## ordered CdS₀.₈Te₀.₂ [#87]
SevenNet-l3i5 (machine-learned potential) results
lowest zone-center optical phonon frequency (negative if imaginary): -37.41 1/cm

## KB₂P₂ [#26]
r²SCAN results
cell volume per atom: 20 Å³/atom

## CaHf2TaN5 [Cm]
GGA-PBEsol results
magnetization M: 0.0 μ_B/atom

## SnS–10% SnSe solid solution with 10^18.55 cm⁻³ Na doping, grown at 300 °C (anion share 0.85)
r²SCAN results
common logarithm of the number of holes per cubic centimeter: 19.31
supersaturation (μ − μ_sat): -0.313 eV

## NaAlSiS4 [I-4]
HSEsol results
cell volume per atom: 24 Å³/atom

## ordered Cs₀.₅K₀.₅ClF [#123], no spin
r²SCAN results
theoretical E_gap: 2.8 eV

## LuBeSi [P63/mmc]
r²SCAN results
cell volume per atom: 16 Å³/atom

## CoNiSi₄ [#123]
GGA-PBEsol results
cell length a: 3.774 Å
unit-cell parameter c: 5.324 Å
ρ: 5.035 g/cm3
avg. NN distance r_NN: 2.301 Å